First-principles data

With r2SCAN, we obtain for NaCaP3O9 (P-1) an electron Fröhlich coupling constant of 2.61, an electron polaron binding energy of 180 meV, an electron polaron effective mass of 0.89 m_0, a hole Fröhlich coupling constant of 8.47 and an average ħω_LO of 67 meV.

Calculations on TlHoS2 (R-3m) with r2SCAN+rVV10 and r2SCAN yield an electron Fröhlich coupling constant of 2.45, an electron polaron binding energy of 72 meV, an electron polaron effective mass of 1.8 m_0, a hole Fröhlich coupling constant of 1.42, a polaron binding energy for holes of 41 meV and a h⁺ polaron eff. mass of 0.46 m_0.

With r2SCAN, we obtain for Li2O2 (C2/m) an electron Fröhlich coupling constant of 3.63, an electron polaron binding energy of 294 meV, a hole Fröhlich coupling constant of 5.28, a polaron binding energy for holes of 436 meV and an average ħω_LO of 75 meV.

With r2SCAN, we obtain for Lu2Hf2O7 (C2/m) an electron Fröhlich coupling constant of 1.83, an electron polaron binding energy of 127 meV, an electron polaron effective mass of 0.66 m_0, a hole Fröhlich coupling constant of 3.97, a polaron binding energy for holes of 282 meV and a h⁺ polaron eff. mass of 6.5 m_0.